r²SCAN+D3(BJ)-ATM predicts that NaLiTiF6 (space group P312, No. 149) has a formation energy of -3.48 eV atom⁻¹.